Calculated properties

Compound; Space group; Case; Method; Result; observed
YScP2; R-3m, rhombohedral; -; DFT (r2SCAN); "lowest zone-centre optic mode frequency (negative when imaginary) 161.4 cm^-1; mean linear expansion coefficient α at 300 K 9.013 ppm/°C; linear thermal expansion coefficient perpendicular to the c axis at 300 K 9.144 ppm/°C; linear thermal expansion coefficient parallel to the c axis at 300 K 8.751 ppm/°C; mean Gruneisen parameter ⟨γ⟩ (300 K) 1.436; Cp (300 K) 91.24 J/(mol K)"; -
SnAs (tin monoarsenide); P63/mmc, hexagonal; -; PET-OMAD-S (machine-learned potential); "lowest zone-centre optic mode frequency (negative when imaginary) 72.15 cm^-1; mean linear expansion coefficient α at 300 K 15.05 ppm/°C; linear thermal expansion coefficient perpendicular to the c axis at 300 K 12.60 ppm/°C; linear thermal expansion coefficient parallel to the c axis at 300 K 19.94 ppm/°C; mean Gruneisen parameter ⟨γ⟩ (300 K) 1.731; Cp (300 K) 49.82 J/(mol K)"; -
L12 trititanium aluminide (Ti3Al); -; -; DFT (r2SCAN); "lowest zone-centre optic mode frequency (negative when imaginary) 222.1 cm^-1; mean linear expansion coefficient α at 300 K 8.820 ppm/°C; mean Gruneisen parameter ⟨γ⟩ (300 K) 1.331; Cp (300 K) 94.40 J/(mol K); S at 298.15 K 106.56 J/(mol K)"; Ti3Al (D0_19, P63/mmc): linear thermal expansion coefficient 12 10⁻⁶/K
BeHg3Te4; I-42m, tetragonal; -; DFT (r2SCAN); "lowest zone-centre optic mode frequency (negative when imaginary) 21.92 cm^-1; mean linear expansion coefficient α at 300 K 8.414 ppm/°C; mean Gruneisen parameter ⟨γ⟩ (300 K) 0.901; Cp (300 K) 191.12 J/(mol K); S at 298.15 K 377.76 J/(mol K)"; -
cotunnite-type plumbous bromide (PbBr2); -; under 6 GPa; PET-OMAD-S (machine-learned potential); "lowest zone-centre optic mode frequency (negative when imaginary) 30.20 cm^-1; mean linear expansion coefficient α at 300 K 15.40 ppm/°C; mean Gruneisen parameter ⟨γ⟩ (300 K) 1.728; Cp (300 K) 75.03 J/(mol K); S at 298.15 K 141.48 J/(mol K)"; "PbBr2 (C23, Pnma) at ambient pressure: standard entropy 161.4 J/(mol K) (298 K); PbBr2 (Pnma) at ambient pressure: heat capacity 80.12 J/(mol K) (298 K)"
half-Heusler LuPtBi; F-43m, cubic; -; DFT-PBEsol; "lowest zone-centre optic mode frequency (negative when imaginary) 120.0 cm^-1; mean linear expansion coefficient α at 300 K 9.777 ppm/°C; mean Gruneisen parameter ⟨γ⟩ (300 K) 1.787; Cp (300 K) 74.46 J/(mol K); S at 298.15 K 130.98 J/(mol K)"; -
IrPTe; P213, cubic; -; DFT-PBEsol; "lowest zone-centre optic mode frequency (negative when imaginary) 107.3 cm^-1; average electronic part of the relative permittivity 18.12; mean linear expansion coefficient α at 300 K 5.542 ppm/°C; mean Gruneisen parameter ⟨γ⟩ (300 K) 1.436; Cp (300 K) 67.41 J/(mol K); S at 298.15 K 81.60 J/(mol K)"; -
Mg3Ca; Fm-3m, cubic; -; DFT-PBEsol; "lowest zone-centre optic mode frequency (negative when imaginary) 166.0 cm^-1; mean linear expansion coefficient α at 300 K 24.93 ppm/°C; mean Gruneisen parameter ⟨γ⟩ (300 K) 1.511; Cp (300 K) 99.36 J/(mol K); S at 298.15 K 138.24 J/(mol K)"; -
ScBa2TaO6; Amm2, orthorhombic; -; DFT-PBEsol; "lowest zone-centre optic mode frequency (negative when imaginary) 61.28 cm^-1; mean linear expansion coefficient α at 300 K 4.888 ppm/°C; mean Gruneisen parameter ⟨γ⟩ (300 K) 0.899; Cp (300 K) 205.9 J/(mol K); S at 298.15 K 243.1 J/(mol K)"; -
orthorhombic iron ditelluride (FeTe2); -; under 1.5 GPa; DFT (r2SCAN); "lowest zone-centre optic mode frequency (negative when imaginary) 117.5 cm^-1; mean linear expansion coefficient α at 300 K 8.835 ppm/°C; mean Gruneisen parameter ⟨γ⟩ (300 K) 1.499; Cp (300 K) 70.77 J/(mol K); S at 298.15 K 92.85 J/(mol K)"; FeTe2 (ε, Pnnm) at ambient pressure: heat capacity 17.621 cal/(mol K) (298 K), standard entropy 23.94 cal/(mol K) (298 K)
Ca2V2O7 (calcium pyrovanadate); C2/m, monoclinic; -; DFT (r2SCAN); "lowest zone-centre optic mode frequency (negative when imaginary) 117.1 cm^-1; mean linear expansion coefficient α at 300 K 2.830 ppm/°C; mean Gruneisen parameter ⟨γ⟩ (300 K) 0.314; Cp (300 K) 204.1 J/(mol K); S at 298.15 K 221.9 J/(mol K)"; Ca2V2O7 (P-1): heat capacity 208.8 J/(mol K) (296.03 K), standard entropy 220.5 J/(mol K) (298 K)
GaAl5P3Sb3; Pmm2, orthorhombic; -; DFT-PBEsol; "lowest zone-centre optic mode frequency (negative when imaginary) 46.73 cm^-1; mean linear expansion coefficient α at 300 K 3.219 ppm/°C; mean Gruneisen parameter ⟨γ⟩ (300 K) 0.429; Cp (300 K) 264.8 J/(mol K); S at 298.15 K 344.9 J/(mol K)"; -
B20 chromium monosilicide (CrSi); -; -; DFT (r2SCAN); "lowest zone-centre optic mode frequency (negative when imaginary) 163.8 cm^-1; mean linear expansion coefficient α at 300 K 7.412 ppm/°C; mean Gruneisen parameter ⟨γ⟩ (300 K) 1.647; Cp (300 K) 43.80 J/(mol K); S at 298.15 K 42.78 J/(mol K)"; linear thermal expansion coefficient 11.3 10⁻⁶/K (cubic), heat capacity 45.1 J/(mol K) (298 K), standard entropy 43.9 J/(mol K) (298 K)
GaAlO3; R-3; -; DFT-PBEsol; "lowest zone-centre optic mode frequency (negative when imaginary) 177.3 cm^-1; mean linear expansion coefficient α at 300 K 6.352 ppm/°C; linear thermal expansion coefficient perpendicular to the c axis at 300 K 5.807 ppm/°C; linear thermal expansion coefficient parallel to the c axis at 300 K 7.443 ppm/°C; mean Gruneisen parameter ⟨γ⟩ (300 K) 1.380; Cp (300 K) 87.95 J/(mol K)"; -
SnHfSi2O8; Cmmm, orthorhombic; -; DFT (r2SCAN); "lowest zone-centre optic mode frequency (negative when imaginary) 96.89 cm^-1; mean linear expansion coefficient α at 300 K 4.190 ppm/°C; mean Gruneisen parameter ⟨γ⟩ (300 K) 1.172; Cp (300 K) 204.2 J/(mol K); S at 298.15 K 168.0 J/(mol K)"; -
Heusler TiRu2Sn; Fm-3m, cubic; -; DFT (r2SCAN); "lowest zone-centre optic mode frequency (negative when imaginary) 213.7 cm^-1; mean linear expansion coefficient α at 300 K 6.872 ppm/°C; mean Gruneisen parameter ⟨γ⟩ (300 K) 1.865; Cp (300 K) 93.56 J/(mol K); S at 298.15 K 113.96 J/(mol K)"; -
GaAl5P3Bi3; Pmm2; -; DFT-PBEsol; "lowest zone-centre optic mode frequency (negative when imaginary) 27.43 cm^-1; mean linear expansion coefficient α at 300 K 2.265 ppm/°C; mean Gruneisen parameter ⟨γ⟩ (300 K) 0.280; Cp (300 K) 268.0 J/(mol K); S at 298.15 K 384.7 J/(mol K)"; -
ordered Cd0.75Mg0.25Te; P-4m2, tetragonal; -; PET-OMAD-S (machine-learned potential); "lowest zone-centre optic mode frequency (negative when imaginary) 30.95 cm^-1; mean linear expansion coefficient α at 300 K 5.465 ppm/°C; mean Gruneisen parameter ⟨γ⟩ (300 K) 0.540; Cp (300 K) 48.42 J/(mol K); S at 298.15 K 91.10 J/(mol K)"; -
gudmundite (FeSbS); -; -; DFT-PBEsol; "lowest zone-centre optic mode frequency (negative when imaginary) 105.8 cm^-1; mean linear expansion coefficient α at 300 K 7.861 ppm/°C; mean Gruneisen parameter ⟨γ⟩ (300 K) 1.461; Cp (300 K) 65.97 J/(mol K); S at 298.15 K 71.37 J/(mol K)"; -
CSi9; I-4, tetragonal; -; DFT-PBEsol; "lowest zone-centre optic mode frequency (negative when imaginary) 179.4 cm^-1; mean linear expansion coefficient α at 300 K 2.286 ppm/°C; mean Gruneisen parameter ⟨γ⟩ (300 K) 0.416; Cp (300 K) 190.6 J/(mol K); S at 298.15 K 176.1 J/(mol K)"; -
PtCuAl2; Fm-3m, cubic; -; DFT-PBEsol; "lowest zone-centre optic mode frequency (negative when imaginary) 101.8 cm^-1; mean linear expansion coefficient α at 300 K 14.74 ppm/°C; mean Gruneisen parameter ⟨γ⟩ (300 K) 2.666; Cp (300 K) 95.64 J/(mol K); S at 298.15 K 135.44 J/(mol K)"; -
CdIn2GeO6; R-3, rhombohedral; -; DFT (r2SCAN); "lowest zone-centre optic mode frequency (negative when imaginary) 95.86 cm^-1; mean linear expansion coefficient α at 300 K 4.547 ppm/°C; mean Gruneisen parameter ⟨γ⟩ (300 K) 0.762; Cp (300 K) 195.7 J/(mol K); S at 298.15 K 205.9 J/(mol K)"; -
Te (tellurium); P3121, trigonal; under 1.5 GPa; DFT (r2SCAN); "lowest zone-centre optic mode frequency (negative when imaginary) 88.45 cm^-1; mean linear expansion coefficient α at 300 K 15.91 ppm/°C; linear thermal expansion coefficient perpendicular to the c axis at 300 K 23.62 ppm/°C; mean Gruneisen parameter ⟨γ⟩ (300 K) 1.033; Cp (300 K) 24.86 J/(mol K); S at 298.15 K 48.59 J/(mol K)"; "Te (P3121) at ambient pressure: linear thermal expansion coefficient 16.75 10⁻⁶/K (313 K), Grüneisen parameter 1.44 (from thermal expansion, bulk modulus and heat capacity), standard entropy 49.221 J/(mol K) (298 K); Te (hexagonal, P3121) at ambient pressure: heat capacity 25.6 J/(mol K) (298 K); Te (trigonal, P3121) at ambient pressure: linear thermal expansion coefficient 27.2 10⁻⁶/K (single crystal, in the basal plane, 293 to 373 K)"
ScSbO4; P21/c; -; DFT-PBEsol; "lowest zone-centre optic mode frequency (negative when imaginary) 110.7 cm^-1; average electronic part of the relative permittivity 4.600; mean linear expansion coefficient α at 300 K 3.638 ppm/°C; mean Gruneisen parameter ⟨γ⟩ (300 K) 0.780; Cp (300 K) 111.54 J/(mol K); S at 298.15 K 102.30 J/(mol K)"; -
CaCu4In; F-43m, cubic; -; PET-OMAD-S (machine-learned potential); "lowest zone-centre optic mode frequency (negative when imaginary) 102.8 cm^-1; mean linear expansion coefficient α at 300 K 18.65 ppm/°C; mean Gruneisen parameter ⟨γ⟩ (300 K) 1.971; Cp (300 K) 147.90 J/(mol K); S at 298.15 K 218.46 J/(mol K)"; -
Mo2IrNi; Pmmm; -; DFT-PBEsol; "lowest zone-centre optic mode frequency (negative when imaginary) 133.8 cm^-1; mean linear expansion coefficient α at 300 K 7.004 ppm/°C; mean Gruneisen parameter ⟨γ⟩ (300 K) 2.170; Cp (300 K) 97.28 J/(mol K); S at 298.15 K 127.04 J/(mol K)"; -
NiCu2Pt; P4/mmm, tetragonal; -; PET-OMAD-S (machine-learned potential); "lowest zone-centre optic mode frequency (negative when imaginary) 140.4 cm^-1; mean linear expansion coefficient α at 300 K 11.91 ppm/°C; mean Gruneisen parameter ⟨γ⟩ (300 K) 2.123; Cp (300 K) 96.32 J/(mol K); S at 298.15 K 132.16 J/(mol K)"; -
MgBe2Se3; Cc, monoclinic; -; DFT (r2SCAN); "lowest zone-centre optic mode frequency (negative when imaginary) 81.37 cm^-1; mean linear expansion coefficient α at 300 K 7.029 ppm/°C; mean Gruneisen parameter ⟨γ⟩ (300 K) 0.815; Cp (300 K) 127.38 J/(mol K); S at 298.15 K 150.42 J/(mol K)"; -
ZrRu2Ge; Fm-3m, cubic; -; PET-OMAD-S (machine-learned potential); "lowest zone-centre optic mode frequency (negative when imaginary) 173.2 cm^-1; mean linear expansion coefficient α at 300 K 7.192 ppm/°C; mean Gruneisen parameter ⟨γ⟩ (300 K) 1.789; Cp (300 K) 94.08 J/(mol K); S at 298.15 K 117.52 J/(mol K)"; -
Ga2AlSbAs2; Cm, monoclinic; -; DFT (r2SCAN); "lowest zone-centre optic mode frequency (negative when imaginary) 69.94 cm^-1; mean linear expansion coefficient α at 300 K 5.432 ppm/°C; mean Gruneisen parameter ⟨γ⟩ (300 K) 0.701; Cp (300 K) 138.54 J/(mol K); S at 298.15 K 195.30 J/(mol K)"; -
PdRhIn2; Fm-3m, cubic; -; DFT-PBEsol; "lowest zone-centre optic mode frequency (negative when imaginary) 106.1 cm^-1; mean linear expansion coefficient α at 300 K 14.57 ppm/°C; mean Gruneisen parameter ⟨γ⟩ (300 K) 2.792; Cp (300 K) 101.84 J/(mol K); S at 298.15 K 166.84 J/(mol K)"; -
GaPS2Se2; P1; -; DFT (r2SCAN); "lowest zone-centre optic mode frequency (negative when imaginary) 73.70 cm^-1; mean linear expansion coefficient α at 300 K 12.44 ppm/°C; mean Gruneisen parameter ⟨γ⟩ (300 K) 0.582; Cp (300 K) 133.02 J/(mol K); S at 298.15 K 184.44 J/(mol K)"; -